Computed values

We ran DFT-r2SCAN on intermetallic Er₃Ag₃Ga₈ [Immm, No. 71] and found that its E_hull is 0.0 meV/atom, its N(EF) is 0.19 per eV per atom, its γ_bare is 6.2 mJ/(mol K²) and its calculated density is 8.91 g cm⁻³.
When the barium gold oxide Ba₈Au₂O [C2/m, No. 12] is calculated with r²SCAN+rVV10, the E_hull is 65 meV/atom, the cohesive energy Ec is 3.31 eV/atom, the N(EF) is 0.65 per eV per atom, the γ_bare is 16.9 mJ/(mol K²), the calculated density is 5.13 g cm⁻³ and the energy of formation including the spin-orbit interaction is -0.741 eV/atom.
We ran DFT-r2SCAN on intermetallic Ti₃Co₄In [P4/mmm, No. 123] and found that its E_hull is 17 meV/atom, its cohesive energy Ec is 4.76 eV/atom, its N(EF) is 0.35 per eV per atom, its γ_bare is 6.48 mJ/(mol K²) and its calculated density is 7.50 g cm⁻³.
We ran DFT-r2SCAN on intermetallic Sr₈NiAu₂ [C2/m, No. 12] and found that its E_hull is 39 meV/atom, its cohesive energy Ec is 2.65 eV/atom, its N(EF) is 0.67 per eV per atom, its γ_bare is 17.4 mJ/(mol K²), its calculated density is 4.21 g cm⁻³ and its energy of formation including the spin-orbit interaction is -0.297 eV/atom.
When intermetallic WRhPt₂ [Pmmn, No. 59] is calculated with DFT-r2SCAN, the E_hull is 0.0 meV/atom, the cohesive energy Ec is 6.49 eV/atom, the N(EF) is 0.66 per eV per atom, the γ_bare is 6.24 mJ/(mol K²), the calculated density is 18.97 g cm⁻³ and the energy of formation including the spin-orbit interaction is -0.288 eV/atom.
We ran DFT-r2SCAN on Ba2ZnGa3Sn4 [P-4m2] and found that its E_hull is 29 meV/atom, its cohesive energy Ec is 3.15 eV/atom, its N(EF) is 0.23 per eV per atom, its γ_bare is 5.3 mJ/(mol K²), its calculated density is 6.32 g cm⁻³ and its energy of formation including the spin-orbit interaction is -0.436 eV/atom.
When intermetallic Hf₃Re₂Zn [P4/mmm, No. 123] is calculated with DFT-r2SCAN, the E_hull is 3 meV/atom, the cohesive energy Ec is 6.32 eV/atom, the N(EF) is 0.58 per eV per atom, the γ_bare is 8.22 mJ/(mol K²), the calculated density is 15.2 g cm⁻³ and the energy of formation including the spin-orbit interaction is -0.366 eV/atom.
When the calcium palladium copper phosphide Ca₂PdCu₃P₄ [P4̄m2, No. 115] is calculated with DFT-r2SCAN, the E_hull is 95 meV/atom, the cohesive energy Ec is 4.01 eV/atom, the N(EF) is 0.37 per eV per atom, the γ_bare is 8.7 mJ/(mol K²) and the calculated density is 5.17 g cm⁻³.
When Ba3CuAu2 [Pnma] is calculated with DFT-r2SCAN, the E_hull is 21 meV/atom, the cohesive energy Ec is 3.34 eV/atom, the N(EF) is 0.70 per eV per atom, the γ_bare is 9.84 mJ/(mol K²), the calculated density is 7.19 g cm⁻³ and the energy of formation including the spin-orbit interaction is -0.529 eV/atom.
When intermetallic CrAu₆Al₂ [Fmmm, No. 69] is calculated with DFT-r2SCAN, the E_hull is 2 meV/atom, the cohesive energy Ec is 3.72 eV/atom, the N(EF) is 0.25 per eV per atom, the γ_bare is 5.40 mJ/(mol K²), the calculated density is 14.41 g cm⁻³ and the energy of formation including the spin-orbit interaction is -0.269 eV/atom.
We ran DFT-r2SCAN on intermetallic Sr₂Au₅Sn₃ [Ibam, No. 72] and found that its E_hull is 8 meV/atom, its cohesive energy Ec is 3.62 eV/atom, its N(EF) is 0.37 per eV per atom, its γ_bare is 8.8 mJ/(mol K²), its calculated density is 10.28 g cm⁻³ and its energy of formation including the spin-orbit interaction is -0.572 eV/atom.
We ran DFT-r2SCAN on the chromium palladium telluride CrPd₆Te [P4/mmm, No. 123] and found that its E_hull is 52 meV/atom, its cohesive energy Ec is 3.96 eV/atom, its N(EF) is 0.98 per eV per atom, its γ_bare is 18.56 mJ/(mol K²), its calculated density is 10.81 g cm⁻³ and its energy of formation including the spin-orbit interaction is -0.161 eV/atom.
We ran r²SCAN+rVV10 on intermetallic Ba₂Sn₃Bi₂ [C2/m, No. 12] and found that its E_hull is 94 meV/atom, its cohesive energy Ec is 3.42 eV/atom, its N(EF) is 0.50 per eV per atom, its γ_bare is 8.33 mJ/(mol K²), its calculated density is 7.19 g cm⁻³ and its energy of formation including the spin-orbit interaction is -0.571 eV/atom.
We ran DFT-r2SCAN on YCo6Si6 [P6/mmm] and found that its E_hull is 168 meV/atom, its cohesive energy Ec is 5.07 eV/atom, its N(EF) is 0.28 per eV per atom, its γ_bare is 8.7 mJ/(mol K²) and its calculated density is 6.45 g cm⁻³.
When ordered Au₂Sn₀.₅Ge₀.₅ [P1̄, No. 2] is calculated with DFT-r2SCAN, the E_hull is 101 meV/atom, the cohesive energy Ec is 3.41 eV/atom, the N(EF) is 0.31 per eV per atom, the γ_bare is 2.16 mJ/(mol K²), the calculated density is 13.43 g cm⁻³ and the energy of formation including the spin-orbit interaction is 0.066 eV/atom.
When intermetallic CoAl₃ [Cmcm, No. 63] is calculated with DFT-r2SCAN, the E_hull is 39 meV/atom, the cohesive energy Ec is 4.20 eV/atom, the N(EF) is 0.23 per eV per atom, the γ_bare is 2.16 mJ/(mol K²) and the calculated density is 4.26 g cm⁻³.